{"compound": "enargite Cu3AsS4", "method": "r2SCAN", "unit cell volume (Z = 2) [Å³]": 289.4}
{"compound": "TlSbI4", "space_group": "Cmmm", "method": "revPBE+D3(BJ)", "unit cell volume (12 atoms) [Å³]": 545.7, "volume per atom [Å³]": 45.47}
{"compound": "GaAl4N5", "space_group": "Cmc2_1, no. 36", "method": "r2SCAN", "conventional cell volume [Å³]": 424.0, "number of formula units Z": 4, "volume per atom [Å³]": 10.60}
{"compound": "Hg3Ge3Si5O17", "space_group": "P1, no. 1", "method": "r2SCAN", "volume of the unit cell [Å³]": 1068, "number of formula units Z": 2, "volume per atom [Å³]": 19.08}
{"compound": "CdZn3Se4", "space_group": "P-43m", "method": "HSE06", "unit cell volume [Å³]": 196.1, "number of formula units Z": 1, "volume per atom [Å³]": 24.51}
{"compound": "In3SbTe2", "space_group": "P-3m1", "method": "r2SCAN+rVV10", "unit-cell volume [Å³]": 172.8, "number of atoms in the cell": 6}
{"compound": "CdGeO3 ilmenite", "space_group": "R-3", "method": "r2SCAN", "volume of the unit cell (hexagonal axes, 30 atoms) [Å³]": 339.6}
{"compound": "Co2AlSi", "space_group": "P4/mmm, no. 123", "method": "r2SCAN", "cell volume V (Z = 1) [Å³]": 43.56}
{"compound": "ScCu2AlO4", "space_group": "P2/m, no. 10", "method": "vdW-DF-C09", "conventional cell volume (Z = 1) [Å³]": 90.62}
{"compound": "ordered Na1.5Li0.5O", "space_group": "Ibam, no. 72", "method": "r2SCAN", "cell volume [Å³]": 297.6, "number of atoms in the cell": 24, "volume per atom [Å³]": 12.40}
{"compound": "La3Y2GaO9", "space_group": "P3m1, no. 156", "method": "PBEsol", "volume of the unit cell [Å³]": 211.1, "number of formula units Z": 1}
{"compound": "Zn2LaSi2", "space_group": "P4/mmm, no. 123", "method": "LDA", "volume of the unit cell (Z = 1) [Å³]": 88.46}